DFT results

[PET-OMat-S (machine-learned potential)] Au1 Si1 Sr1 (space group P-6m2): unit-cell volume (Z = 1) = 74.46 Å³
[r²SCAN+rVV10] Mg1 Sb1 Te1 (space group P3m1): unit-cell volume = 2153 Å³, number of formula units Z = 26
[EAM (force field)] CoNi3Al4 (space group R-3m): unit-cell volume (hexagonal axes) = 274.5 Å³, number of formula units Z = 3
[HSEsol] Al8 Ga7 Sb16 Zn1 (space group P1): unit-cell volume (Z = 1) = 908.2 Å³, volume per atom = 28.38 Å³
[TM] Ag3 Al4 Cu1 (space group P4/mmm): unit-cell volume (Z = 1) = 123.2 Å³
[r2SCAN meta-GGA] Cu2 Mo1 O8 W1 (space group P-1): unit-cell volume (24 atoms) = 267.1 Å³
[r2SCAN meta-GGA] Be2Al6O11 (space group C2/c): unit-cell volume (76 atoms) = 649.0 Å³, volume per atom = 8.540 Å³
[r2SCAN meta-GGA] Pt2Zr5N4 (space group P-3m1): unit-cell volume (11 atoms) = 152.8 Å³, volume per atom = 13.89 Å³
[r2SCAN meta-GGA] Ba1 Cl6 Na2 Sn1 (space group R3): unit-cell volume (hexagonal axes) = 871.1 Å³, number of atoms in the cell = 30
[PET-MAD-S 1.6 (machine-learned potential)] A15 V3Sn (space group Pm-3n): unit-cell volume = 119.7 Å³, number of formula units Z = 2
[DFT (PBEsol)] B2 MgLa: unit-cell volume (Z = 1) = 59.70 Å³
[r²SCAN+rVV10] As1 Ga3 Ge2 Mo3 (space group C2): unit-cell volume = 268.2 Å³, number of formula units Z = 2
[r2SCAN meta-GGA] Nb4FeSi (space group I422): unit-cell volume = 193.9 Å³, number of formula units Z = 2
[HSEsol] CoV (space group Pm-3m): unit-cell volume (2 atoms) = 23.69 Å³
[r2SCAN meta-GGA] Mn1 N5 Zr3 (space group P2/m): unit-cell volume (Z = 2) = 241.7 Å³, volume per atom = 13.43 Å³
[DFT (PBEsol)] Sc6InGaN8 (space group C2): unit-cell volume (32 atoms) = 357.9 Å³, volume per atom = 11.18 Å³
[r2SCAN meta-GGA] Al1 N3 Y4 (space group P63/mmc): unit-cell volume = 279.5 Å³, number of atoms in the cell = 16, volume per atom = 17.47 Å³
[r²SCAN+SOC] Ca1 Fr4 P2 (space group R-3m): unit-cell volume (hexagonal axes, 21 atoms) = 1115 Å³
[DFT (PBEsol)] Ca2 Ga3 Mg1 Pd4 (space group P-4m2): unit-cell volume (Z = 1) = 186.0 Å³, volume per atom = 18.60 Å³
[EAM (force field)] TiAl4 (space group C2/m): unit-cell volume = 170.0 Å³, number of atoms in the cell = 10, volume per atom = 17.00 Å³
[r2SCAN meta-GGA] ZnTa2S4 (space group Pnnm): unit-cell volume = 243.3 Å³, number of atoms in the cell = 14
[DFT (PBEsol)] Nb7 Ta2 (space group C2/m): unit-cell volume = 316.0 Å³, number of formula units Z = 2, volume per atom = 17.55 Å³
[DFT-LDA] TiTaGe2Si2 (space group F222): unit-cell volume = 350.1 Å³, number of atoms in the cell = 24
[DFT (PBEsol)] In1 Rh2 Y3 (space group P4/mmm): unit-cell volume (Z = 1) = 128.9 Å³
[HSE06 hybrid DFT] Ca4 Mg1 S2 Te3 (space group Imm2): unit-cell volume = 552.5 Å³, number of atoms in the cell = 20, volume per atom = 27.63 Å³
[r²SCAN+D3(BJ)-ATM] Ba1 Ga3 Mg1 (space group F222): unit-cell volume (Z = 4) = 466.0 Å³
[r2SCAN meta-GGA] GaO (gallium monoxide) (space group Aea2): unit-cell volume (Z = 8) = 232.2 Å³, volume per atom = 14.51 Å³
[r2SCAN meta-GGA] SrTa2O6 (strontium metatantalate) (space group P42/mnm): unit-cell volume (Z = 2) = 239.8 Å³
[r2SCAN meta-GGA] In1 N3 Sc2 (space group P-3m1): unit-cell volume = 141.5 Å³, number of atoms in the cell = 12, volume per atom = 11.79 Å³
[r2SCAN meta-GGA] Ca1 Ga5 Sc4 (space group P4/mmm): unit-cell volume = 197.1 Å³, number of formula units Z = 1
[r2SCAN meta-GGA] Ca2 Li1 Se4 Y1 (space group P2/m): unit-cell volume (Z = 1) = 197.4 Å³
[r2SCAN meta-GGA] Th2VN3 (space group Immm): unit-cell volume = 177.6 Å³, number of atoms in the cell = 12